DFT results

- Sc3Al2N5 (space group C2/m): MACE-MPA-0 (machine-learned potential) unit cell volume (20 atoms) 206.7 Å³
- Hg₂SnS₂Br₂ (space group P2₁/c, #14): r2SCAN+rVV10 cell volume 779.2 Å³, number of atoms in the cell 28
- CsAt (space group Pm-3m): DFT-PBEsol unit cell volume 98.02 Å³, number of atoms in the cell 2
- lead-zinc melilite (Pb₂ZnSi₂O₇): DFT-r2SCAN cell volume V (24 atoms) 340.8 Å³
- Pt₂GeSi (space group Pm, #6): DFT-PBEsol cell volume 248.7 Å³, number of formula units Z 4, volume per atom 15.54 Å³
- Sn₂Si₃Se₆ (space group C2, #5): WC unit cell volume 524.9 Å³, number of atoms in the cell 22, volume per atom 23.86 Å³
- L10 iron palladium: DFT-r2SCAN conventional cell volume 27.48 Å³, number of atoms in the cell 2
- thallium gallium selenide (space group I4/mcm, #140): DFT-r2SCAN unit cell volume 426.8 Å³, number of formula units Z 4
- niobium dinitride (space group Cmce, #64): DFT-r2SCAN unit-cell volume 216.5 Å³, number of atoms in the cell 24
- Li3TbBi2 (space group P-3m1): DFT-r2SCAN conventional cell volume (6 atoms) 136.3 Å³, volume per atom 22.72 Å³
- La₆HgInC₂ (space group P4/mmm, #123): SevenNet-0 (machine-learned potential) unit cell volume 286.7 Å³, number of formula units Z 1
- UNI (space group P4/nmm): rVV10 conventional cell volume 146.9 Å³, number of atoms in the cell 6
- CsYHgSe₃ (space group Cmcm, #63): DFT-r2SCAN volume of the conventional unit cell 765.8 Å³, number of formula units Z 4
- AgCrF₆ (space group P1̄, #2): DFT-r2SCAN unit cell volume (8 atoms) 103.2 Å³
- ordered Cs₀.₈₇₅Na₀.₁₂₅Te (space group Cm, #8): DFT-PBEsol cell volume 1332 Å³, number of atoms in the cell 32
- Mg₂NiMnO₄ (space group Cc, #9): r2SCAN+U conventional cell volume (Z = 4) 309.1 Å³
- InLaYAl (space group F4̄3m, #216): DFT-PBEsol volume of the conventional unit cell 418.0 Å³, number of formula units Z 4, volume per atom 26.12 Å³
- CsKNa₂Mg₄Bi₄ (space group I4mm, #107): PET-OMAD-S (machine-learned potential) unit cell volume (24 atoms) 799.9 Å³
- norsethite barium magnesium carbonate (space group R3̄m, #166): DFT-r2SCAN unit-cell volume (hexagonal axes, Z = 3) 363.9 Å³
- BaZrP₂ (space group R3̄m, #166): DFT (LDA) conventional cell volume (hexagonal axes, 12 atoms) 281.1 Å³
- NiGaSn (space group F4̄3m, #216): PET-OMAD-S (machine-learned potential) cell volume (Z = 4) 204.0 Å³, volume per atom 17.00 Å³
- ZrTiSi4 (space group F222): PET-OMat-S (machine-learned potential) cell volume 372.8 Å³, number of formula units Z 4
- Ti4As4Te3Se (space group C2): DFT-PBEsol (remark: doubtful: it relaxed to a cell whose proportions differ from the given one's by over 8%) volume of the conventional unit cell 456.2 Å³, number of atoms in the cell 24
- ordered Zr₀.₅Hf₀.₅N (space group R3̄m, #166): DFT (LDA) unit cell volume (hexagonal axes, 12 atoms) 136.4 Å³, volume per atom 11.36 Å³